Simulation summary

hexagonal IrSb₂Zr₆ (P-62m) ((0001) in-plane biaxial strain of -1.2%) was studied in r2SCAN, where its electronic density of states near the Fermi level (within about 0.2 eV) equals 0.757 states/eV per atom, its strain energy per atom equals 4.667 meV/atom and its ⟨σ_∥⟩ (tension positive) equals -2.731 GPa.

cubic Ir₂MnTi (Fm-3m) was studied in r2SCAN, where its magnetic moment per atom equals 1.23 μ_B/atom.

Within r2SCAN with HSE06 band edges, Cd₂SeTe(110) with a PdGe overlayer (remark: this method failed a lab check: a barrier's change between two contacts on one III–V crystal; this method failed a lab check: a barrier's change between two nitrides or other such compounds on Si or Ge) is found to have an n-type Schottky barrier of -0.105 eV and a p-type Schottky barrier of 1.20 eV.

rhombohedral HfS₃Sn (R-3) was studied in HSE06, where its theoretical band-gap energy equals 1.28 eV.

MnAl2 (P6/mmm) was studied in r2SCAN (remark: not the ground state), where its frequency of the lowest Γ-point optical mode (negative values denote imaginary frequencies) equals -108.2 cm-1.

Within r2SCAN+U, orthorhombic CrO₄VZn (Imma) is found to have an effective hole mass along the crystallographic c axis of 1.6 mₑ, an effective mass of holes in the a direction of 4.7 mₑ and a m_h* along b of 5.5 mₑ.

Within r2SCAN+rVV10, C16H12CoN6S2 (C2/c) is found to have a magnetisation μ_0M of 0.085 T.

TiNb10 (C2/m) was studied in r2SCAN, where its unscreened plasma frequency equals 5.38 eV, its root-mean-square Fermi velocity equals 3.74 ×10⁵ m/s, its λ × ρ_0 equals 7.05 ×10⁻¹⁶ Ω m², its lowest Drude plasma frequency equals 5.28 eV, its maximum plasma energy ħω_p equals 5.51 eV and its product of bulk resistivity and mean free path (ρ_0λ) along the optimal axis equals 6.85 ×10⁻¹⁶ Ω m².

Within r2SCAN, tetragonal AgHf₂Ti (P4/mmm) is found to have a (ρλ)_max (worst transport axis) of 24.9 ×10⁻¹⁶ Ω m².

orthorhombic B₇MnY₃ (Cmcm) was studied in r2SCAN, where its highest spin moment in any atom-centred sphere equals 1.68 Bohr magnetons.

Within r2SCAN+rVV10, monoclinic NbNiPdTe₃ (P2₁/m) is found to have a V_zz at the Ni nucleus of 3.00 ×10²¹ V/m², an EFG asymmetry (Ni) of 0.14, a Ni quadrupolar coupling constant C_Q (absolute value) of 11.8 MHz, a Ni NQR frequency ν_NQR (highest line) of 5.90 MHz, a V_zz at the Pd nucleus of -4.81 ×10²¹ V/m² and an EFG asymmetry (Pd) of 0.61.

CaMnAs2 (P4/nmm) was studied in r2SCAN, where its Mn quadrupolar coupling constant C_Q (absolute value) equals 14.9 MHz and its Mn NQR frequency ν_NQR (highest line) equals 4.46 MHz.

Within r2SCAN, scheelite-type rubidium pertechnetate is found to have a number of 4p electrons per rubidium atom in filled states of 6.0, a VBM-referenced center of mass of the occupied Rb 4p partial DOS of -7.44 eV, a number of 4d electrons per technetium atom in filled states of 4.2, a VBM-referenced center of mass of the occupied Tc 4d partial DOS of -3.86 eV, a number of 2p electrons per oxygen atom in filled states of 4.7 and a VBM-referenced center of mass of the occupied O 2p partial DOS of -1.49 eV.

Within DD-r2SCANH, Sr2BiTaO6 (Fm-3m) (on the lattice of Ba2BiTaO6) is found to have a theoretical minimum direct energy gap of 4.008 eV.

Within r2SCAN, La2Cu4ZnGa3 (P-4m2) is found to have a number of 3d electrons per zinc atom in filled states of 10, a mean energy of the filled zinc 3d states measured from the Fermi level of -7.35 eV, a number of 4s electrons per gallium atom in filled states of 1.3, a mean energy of the filled gallium 4s states measured from the Fermi level of -6.35 eV, a number of 4p electrons per gallium atom in filled states of 2.6 and a mean energy of the filled gallium 4p states measured from the Fermi level of -2.29 eV.

Within PBEsol, tetragonal AlGa₂NP₂ (I-4m2) is found to have a frequency of the lowest Γ-point optical mode (negative values denote imaginary frequencies) of 105.9 cm-1.